compound  symmetry  functional  remark  result
Co4NiPt4Cu  Cm  r2SCAN  -  cell volume V (20 atoms) 258.8 Å³; volume per atom 12.94 Å³
Ti4Mo3Ir  Pmmm  AM05  -  cell volume V (Z = 1) 119.7 Å³; volume per atom 14.96 Å³
Ti2Ru3Sn  P4/mmm  r2SCAN  -  cell volume V (6 atoms) 90.30 Å³
In5GaP2Sb4  Cm  HSE06  -  cell volume V (Z = 2) 734.0 Å³
carborundum  R-3m  r2SCAN  -  cell volume V (hexagonal axes) 131.3 Å³; number of formula units Z 6
CdSnBr6  P-3  MACE-MPA-0 (machine-learned potential)  -  cell volume V 831.1 Å³; number of atoms in the cell 24
NbSi3C2Ge2  P-4m2  SevenNet-l3i5 (machine-learned potential)  -  cell volume V 122.0 Å³; number of atoms in the cell 8; volume per atom 15.25 Å³
Sc4Zr3Pt8  Pm-3m  r2SCAN  -  cell volume V 283.1 Å³; number of formula units Z 1
scandium monobismuthide  Fm-3m  PET-OMat-S (machine-learned potential)  -  cell volume V (Z = 4) 220.4 Å³
Pb2CdSSe2  P-3m1  r2SCAN  -  cell volume V 157.5 Å³; number of formula units Z 1
BaAuO2  C2/m  r2SCAN  -  cell volume V (16 atoms) 288.9 Å³
VGa3  I4/mmm  PBEsol  -  cell volume V 113.8 Å³; number of formula units Z 2
BaRuF6  R-3  r2SCAN  -  cell volume V (hexagonal axes, Z = 3) 342.0 Å³; volume per atom 14.25 Å³
Al5P3As2  Imm2  GFN1-xTB (tight binding)  -  cell volume V (20 atoms) 429.4 Å³
RaAg2Cl6  Immm  HSEsol  doubtful: it relaxed to a cell whose proportions differ from the given one's by over 8%  cell volume V 483.3 Å³; number of formula units Z 2
LaFe2SiN  Cmcm  r2SCAN  -  cell volume V (Z = 4) 299.0 Å³
Ti6IrPd  Pm-3  r2SCAN  -  cell volume V (8 atoms) 126.8 Å³; volume per atom 15.84 Å³
Pd2InSb  Pmma  PET-OMat-S (machine-learned potential)  -  cell volume V 156.2 Å³; number of atoms in the cell 8
face-centered cubic elemental tantalum  -  PBEsol  -  cell volume V 72.64 Å³; number of atoms in the cell 4
Dy2MoO6  C2/c  r2SCAN+U  -  cell volume V 911.5 Å³; number of formula units Z 8
BaSr2Y2Cu2PtO10  Cm  r2SCAN+U  -  cell volume V 495.7 Å³; number of formula units Z 2; volume per atom 13.77 Å³
ZrNbO4  R-3m  optB86b-vdW  -  cell volume V (hexagonal axes, 18 atoms) 191.6 Å³; volume per atom 10.65 Å³
Fe2Rh  Fd-3m  SevenNet-l3i5 (machine-learned potential)  -  cell volume V 295.4 Å³; number of formula units Z 8
Rb2CsRhF6  Fm-3m  HSE06  -  cell volume V (Z = 4) 845.8 Å³
CdNiO2  R-3m  r2SCAN+U  -  cell volume V (hexagonal axes) 132.1 Å³; number of atoms in the cell 12
alpha-quartz silicon(IV) oxide  -  r2SCAN  -  cell volume V (Z = 3) 113.9 Å³; volume per atom 12.66 Å³
SrZrAs2  R-3m  HSE06  -  cell volume V (hexagonal axes, 12 atoms) 297.8 Å³; volume per atom 24.82 Å³
Na2Cd3S6  C2  r2SCAN+rVV10  -  cell volume V 510.6 Å³; number of formula units Z 2; volume per atom 23.21 Å³
Ne63Tl  Fm-3m  rev-vdW-DF2  -  cell volume V (256 atoms) 6234 Å³
Mg3Ni2In2  R-3m  r2SCAN  -  cell volume V (hexagonal axes, 21 atoms) 369.3 Å³
CaPbB4C4  I422  PBE  -  cell volume V 234.2 Å³; number of atoms in the cell 20
MgHg4STe4  I-4m2  vdW-DF-C09  -  cell volume V 652.3 Å³; number of formula units Z 2